r2SCAN+U gives Mn4MgSi8O22 (P1) a gap slope with pressure of -38.8 meV/GPa, a calculated gap slope with log volume of 2.94 eV, a calculated least direct gap slope with log volume of 2.89 eV, a log moment slope with log volume of 0.09 and a hydrostatic bulk modulus of 75.7 GPa. DFT-r2SCAN predicts that stannite-type HgCu2GeS4 has a gap slope with pressure of 36.6 meV/GPa, a calculated gap slope with log volume of -2.80 eV, a calculated least direct gap slope with log volume of -2.80 eV and a hydrostatic bulk modulus of 76.6 GPa. DFT-r2SCAN gives CsLiCrO4 (cesium lithium chromium oxide) (P21/c) a gap slope with pressure of 0.7 meV/GPa, a calculated gap slope with log volume of -0.02 eV, a calculated least direct gap slope with log volume of -0.17 eV and a hydrostatic bulk modulus of 29.4 GPa. r2SCAN+rVV10 predicts that Rb6HgS4 (P63mc) has a gap slope with pressure of 48.1 meV/GPa, a calculated gap slope with log volume of -1.07 eV, a calculated least direct gap slope with log volume of -1.06 eV and a hydrostatic bulk modulus of 22.3 GPa. DFT-r2SCAN gives SrCuV2O7 (strontium copper vanadium oxide) (Pnma) a gap slope with pressure of 2.1 meV/GPa, a calculated gap slope with log volume of -0.19 eV, a calculated least direct gap slope with log volume of -0.66 eV, a log moment slope with log volume of 0.04 and a hydrostatic bulk modulus of 86.7 GPa. r2SCAN+U predicts that AgMo2O2(PO4)(P2O7) (P21/c) has a gap slope with pressure of -7.5 meV/GPa, a calculated gap slope with log volume of 0.44 eV, a calculated least direct gap slope with log volume of -1.63 eV, a log moment slope with log volume of 0.07 and a hydrostatic bulk modulus of 59.3 GPa. In the lab, LiTaO3 (trigonal, R3c) shows a bulk modulus of 126.36 GPa (298 K, Hill average of measured adiabatic single-crystal elastic constants). DFT-r2SCAN gives LiTaO3 (P-1) a gap slope with pressure of 2.2 meV/GPa, a calculated gap slope with log volume of -0.15 eV, a calculated least direct gap slope with log volume of -0.15 eV and a hydrostatic bulk modulus of 67.4 GPa. DFT-r2SCAN predicts that SrPdO2 (strontium palladium oxide) (Cmcm) has a gap slope with pressure of -59.5 meV/GPa, a calculated gap slope with log volume of 4.25 eV, a calculated least direct gap slope with log volume of 3.51 eV and a hydrostatic bulk modulus of 71.5 GPa. r2SCAN+rVV10 predicts that ordered InSe0.25S0.75 (Pmn21) has a gap slope with pressure of -430 meV/GPa, a calculated gap slope with log volume of 6.26 eV, a calculated least direct gap slope with log volume of 3.48 eV and a hydrostatic bulk modulus of 14.6 GPa. r2SCAN+rVV10 predicts that Sb4O5Cl2 (P21/c) has a gap slope with pressure of -49.4 meV/GPa, a calculated gap slope with log volume of 1.78 eV, a calculated least direct gap slope with log volume of 1.83 eV and a hydrostatic bulk modulus of 36.0 GPa. r2SCAN+rVV10 predicts that GeSCl2 (Pnna) has a gap slope with pressure of -251 meV/GPa, a calculated gap slope with log volume of 1.85 eV, a calculated least direct gap slope with log volume of 1.83 eV and a hydrostatic bulk modulus of 7.4 GPa. r2SCAN+rVV10 gives RuOBr2 (Immm) a gap slope with pressure of -45.7 meV/GPa, a calculated gap slope with log volume of 1.36 eV, a calculated least direct gap slope with log volume of 0.52 eV, a log moment slope with log volume of 0.36 and a hydrostatic bulk modulus of 29.6 GPa. DFT-r2SCAN gives RbLu(SO4)2 (P2/c) a gap slope with pressure of 129 meV/GPa, a calculated gap slope with log volume of -4.37 eV, a calculated least direct gap slope with log volume of -4.31 eV and a hydrostatic bulk modulus of 34.0 GPa. r2SCAN+U gives Ba3Mn2IrO9 (R-3m) a gap slope with pressure of -5.3 meV/GPa, a calculated gap slope with log volume of 0.58 eV, a calculated least direct gap slope with log volume of 0.59 eV, a log moment slope with log volume of 0.47 and a hydrostatic bulk modulus of 109 GPa. DFT-r2SCAN predicts that IrPTe (Pbca) has a gap slope with pressure of 10.6 meV/GPa, a calculated gap slope with log volume of -1.68 eV, a calculated least direct gap slope with log volume of -1.87 eV and a hydrostatic bulk modulus of 158 GPa. r2SCAN+U gives SrMn6O12 (strontium manganese oxide) (C2/m) a gap slope with pressure of -3.0 meV/GPa, a calculated gap slope with log volume of 0.38 eV, a log moment slope with log volume of 0.29 and a hydrostatic bulk modulus of 125 GPa. r2SCAN+U+rVV10 gives Bi2CoO7S (Pbcm) a gap slope with pressure of 2.0 meV/GPa, a calculated gap slope with log volume of -0.14 eV, a calculated least direct gap slope with log volume of -0.14 eV, a log moment slope with log volume of 0.04 and a hydrostatic bulk modulus of 66.3 GPa. r2SCAN+rVV10 predicts that tetradymite (Bi14Te13S8) has a gap slope with pressure of -148 meV/GPa, a calculated gap slope with log volume of 3.90 eV, a calculated least direct gap slope with log volume of 3.90 eV and a hydrostatic bulk modulus of 26.3 GPa. DFT-r2SCAN predicts that Na4Ti5O12 (sodium titanium oxide) (C2/m) has a gap slope with pressure of -13.5 meV/GPa, a calculated gap slope with log volume of 1.15 eV, a calculated least direct gap slope with log volume of 0.73 eV and a hydrostatic bulk modulus of 85.0 GPa. r2SCAN+U predicts that NiPdF6 (Fm-3m) has a gap slope with pressure of 8.2 meV/GPa, a calculated gap slope with log volume of -0.77 eV, a log moment slope with log volume of 0.15 and a hydrostatic bulk modulus of 93.8 GPa. r2SCAN+rVV10 predicts that Ba2AuP (barium gold phosphide) (Fm-3m) has a gap slope with pressure of 2.6 meV/GPa, a calculated gap slope with log volume of -0.11 eV, a calculated least direct gap slope with log volume of 0.24 eV and a hydrostatic bulk modulus of 43.8 GPa. r2SCAN+rVV10 gives C6H8Ag2N4O6S (P-1) a gap slope with pressure of 2.4 meV/GPa, a calculated gap slope with log volume of -0.05 eV, a calculated least direct gap slope with log volume of -0.25 eV and a hydrostatic bulk modulus of 22.1 GPa. DFT-r2SCAN gives Ba2TaMoN5 (barium tantalum molybdenum nitride) (Cmc21) a gap slope with pressure of 2.9 meV/GPa, a calculated gap slope with log volume of -0.26 eV, a calculated least direct gap slope with log volume of -0.73 eV and a hydrostatic bulk modulus of 88.9 GPa. DFT-r2SCAN predicts that LuCuS2 (lutetium copper sulfide) (P3m1) has a gap slope with pressure of -30.0 meV/GPa, a calculated gap slope with log volume of 2.52 eV, a calculated least direct gap slope with log volume of -2.68 eV and a hydrostatic bulk modulus of 84.1 GPa. DFT-r2SCAN predicts that AgTiF6 (P-1) has a gap slope with pressure of -16.1 meV/GPa, a calculated gap slope with log volume of 0.29 eV, a calculated least direct gap slope with log volume of 0.27 eV, a log moment slope with log volume of -0.04 and a hydrostatic bulk modulus of 18.0 GPa. r2SCAN+rVV10 gives C14H12ClNO (Pc) a gap slope with pressure of -66.9 meV/GPa, a calculated gap slope with log volume of 0.80 eV, a calculated least direct gap slope with log volume of 0.53 eV and a hydrostatic bulk modulus of 11.9 GPa. r2SCAN+U gives MnSb2O6Se (C2/c) a gap slope with pressure of -35.2 meV/GPa, a calculated gap slope with log volume of 1.17 eV, a calculated least direct gap slope with log volume of 1.08 eV, a log moment slope with log volume of 0.03 and a hydrostatic bulk modulus of 33.3 GPa.